{"compound": "Rb3HgNp2O9", "space_group": "P-3m1", "method": "r²SCAN", "magnetisation [T]": 0.048}
{"compound": "K2BaAcF8", "space_group": "I-4m2, no. 119", "method": "r²SCAN", "site moments (F) [μB]": 0.13}
{"compound": "Ag2PdO2", "space_group": "Immm, no. 71", "method": "r²SCAN", "formation energy [eV/atom]": -0.3}
{"compound": "Pb2VO2(SeO3)2Cl", "space_group": "P21", "method": "HSE06", "theoretical band gap [eV]": 2.5, "experimental value": "Pb2VO2(SeO3)2Cl (monoclinic): band gap 2.41 eV"}